Task: estimate the r2SCAN result for La3NiAl (P42/mnm).
Answer: magnitude of e²qQ/h at the Al site 2.71 MHz and highest nuclear quadrupole resonance frequency of aluminum 0.812 MHz

Q: What does r2SCAN give for Sr2CaPdPt6B2 (R-3m)?
A: The magnitude of e²qQ/h at the Ca site is 3.56 MHz, the highest nuclear quadrupole resonance frequency of calcium is 0.763 MHz, the electric field gradient (EFG) V_zz at palladium nuclei is -12.0 ×10²¹ V/m², the (V_xx − V_yy)/V_zz at the Pd site is 0.00, the magnitude of e²qQ/h at the Pd site is 191 MHz and the highest nuclear quadrupole resonance frequency of palladium is 57.3 MHz.

Q: What does r2SCAN give for Zn11CoSr (#12)?
A: The magnitude of e²qQ/h at the Co site is 26.2 MHz and the highest nuclear quadrupole resonance frequency of cobalt is 5.61 MHz.

Task: estimate the r2SCAN+U result for Ti2KF7 (#10).
Answer: magnitude of e²qQ/h at the Ti site 43.4 MHz and highest nuclear quadrupole resonance frequency of titanium 9.30 MHz

Q: What does r2SCAN give for AlHfB4 (#71)?
A: The magnitude of e²qQ/h at the Al site is 6.58 MHz, the highest nuclear quadrupole resonance frequency of aluminum is 1.78 MHz, the electric field gradient (EFG) V_zz at boron nuclei is 1.12 ×10²¹ V/m², the (V_xx − V_yy)/V_zz at the B site is 0.26, the magnitude of e²qQ/h at the B site is 1.10 MHz and the highest nuclear quadrupole resonance frequency of boron is 0.554 MHz.

Task: estimate the r2SCAN result for FeV3Zr2 (#194).
Answer: magnitude of e²qQ/h at the V site 2.07 MHz, highest nuclear quadrupole resonance frequency of vanadium 0.441 MHz, electric field gradient (EFG) V_zz at iron nuclei -0.45 ×10²¹ V/m² and (V_xx − V_yy)/V_zz at the Fe site 0.76

Q: What does r2SCAN give for ZnNb2Ta (#99)?
A: The magnitude of e²qQ/h at the Zn site is 7.36 MHz and the highest nuclear quadrupole resonance frequency of zinc is 2.21 MHz.

Q: What does r2SCAN give for Cu2Pd3Mn2 (#12)?
A: The magnitude of e²qQ/h at the Cu site is 4.20 MHz and the highest nuclear quadrupole resonance frequency of copper is 2.39 MHz.

Q: What does r2SCAN give for Ir5TaSc2B2 (#127)?
A: The magnitude of e²qQ/h at the Ta site is 431 MHz, the highest nuclear quadrupole resonance frequency of tantalum is 92.4 MHz and the (V_xx − V_yy)/V_zz at the B site is 0.18.

Task: estimate the r2SCAN+rVV10 result for Zn2CuSbSe4 (#121).
Answer: magnitude of e²qQ/h at the Zn site 3.98 MHz, highest nuclear quadrupole resonance frequency of zinc 1.19 MHz, electric field gradient (EFG) V_zz at antimony nuclei -5.37 ×10²¹ V/m², (V_xx − V_yy)/V_zz at the Sb site 0.00, magnitude of e²qQ/h at the Sb site 70.5 MHz and highest nuclear quadrupole resonance frequency of antimony 21.1 MHz

Task: estimate the r2SCAN+rVV10 result for NaH2ICl8 (#12).
Answer: magnitude of e²qQ/h at the H site 0.156 MHz, highest nuclear quadrupole resonance frequency of hydrogen 0.118 MHz, electric field gradient (EFG) V_zz at iodine nuclei -4.42 ×10²¹ V/m², (V_xx − V_yy)/V_zz at the I site 0.04, magnitude of e²qQ/h at the I site 73.6 MHz and highest nuclear quadrupole resonance frequency of iodine 22.1 MHz

Task: estimate the r2SCAN result for ordered Hf1.5Ti0.5Ru (#123).
Answer: magnitude of e²qQ/h at the Ru site 28.2 MHz and highest nuclear quadrupole resonance frequency of ruthenium 8.46 MHz

Q: What does r2SCAN+rVV10 give for ZrBaSe2S (#123)?
A: The magnitude of e²qQ/h at the Zr site is 25.2 MHz, the highest nuclear quadrupole resonance frequency of zirconium is 7.55 MHz, the electric field gradient (EFG) V_zz at selenium nuclei is -3.16 ×10²¹ V/m², the (V_xx − V_yy)/V_zz at the Se site is 0.66, the electric field gradient (EFG) V_zz at sulfur nuclei is -0.37 ×10²¹ V/m² and the (V_xx − V_yy)/V_zz at the S site is 0.00.

Task: estimate the r2SCAN result for HfMg4Sc (#123).
Answer: magnitude of e²qQ/h at the Hf site 816 MHz and highest nuclear quadrupole resonance frequency of hafnium 174 MHz

Task: estimate the r2SCAN+U result for MnOF (P41212).
Answer: magnitude of e²qQ/h at the O site 6.99 MHz, highest nuclear quadrupole resonance frequency of oxygen 2.09 MHz, electric field gradient (EFG) V_zz at fluorine nuclei 8.58 ×10²¹ V/m² and (V_xx − V_yy)/V_zz at the F site 0.90

Task: estimate the r2SCAN+rVV10 result for GdInI (P-3m1).
Answer: magnitude of e²qQ/h at the In site 13.1 MHz, highest nuclear quadrupole resonance frequency of indium 2.14 MHz, electric field gradient (EFG) V_zz at iodine nuclei -5.21 ×10²¹ V/m², (V_xx − V_yy)/V_zz at the I site 0.02, magnitude of e²qQ/h at the I site 86.7 MHz and highest nuclear quadrupole resonance frequency of iodine 26.0 MHz

Q: What does r2SCAN+rVV10 give for RbLaCl4 (Pnma)?
A: The magnitude of e²qQ/h at the La site is 15.1 MHz and the highest nuclear quadrupole resonance frequency of lanthanum is 3.00 MHz.

Q: What does r2SCAN give for AuNiLa (#12)?
A: The magnitude of e²qQ/h at the Ni site is 12.9 MHz and the highest nuclear quadrupole resonance frequency of nickel is 6.96 MHz.

Task: estimate the r2SCAN+U result for PuGdO4 (#141).
Answer: magnitude of e²qQ/h at the O site 1.96 MHz and highest nuclear quadrupole resonance frequency of oxygen 0.522 MHz

Task: estimate the r2SCAN result for CrV3S6 (P6322).
Answer: magnitude of e²qQ/h at the S site 4.94 MHz and highest nuclear quadrupole resonance frequency of sulfur 2.57 MHz

Q: What does r2SCAN+rVV10 give for C20H15NO (P-1)?
A: The magnitude of e²qQ/h at the N site is 1.43 MHz and the highest nuclear quadrupole resonance frequency of nitrogen is 1.13 MHz.

Task: estimate the r2SCAN result for LaCu2GaSi (I4mm).
Answer: magnitude of e²qQ/h at the Cu site 7.03 MHz, highest nuclear quadrupole resonance frequency of copper 3.77 MHz, electric field gradient (EFG) V_zz at gallium nuclei 1.79 ×10²¹ V/m², (V_xx − V_yy)/V_zz at the Ga site 0.00, magnitude of e²qQ/h at the Ga site 7.38 MHz and highest nuclear quadrupole resonance frequency of gallium 3.69 MHz

Task: estimate the r2SCAN result for NaRbSiF6 (#149).
Answer: magnitude of e²qQ/h at the Na site 2.92 MHz, highest nuclear quadrupole resonance frequency of sodium 1.46 MHz, electric field gradient (EFG) V_zz at silicon nuclei 0.071 ×10²¹ V/m², (V_xx − V_yy)/V_zz at the Si site 0.00, electric field gradient (EFG) V_zz at fluorine nuclei 11.7 ×10²¹ V/m² and (V_xx − V_yy)/V_zz at the F site 0.08

Task: estimate the r2SCAN+rVV10 result for C12H8ClNO2S2 (#2).
Answer: magnitude of e²qQ/h at the Cl site 67.8 MHz and highest nuclear quadrupole resonance frequency of chlorine 34.0 MHz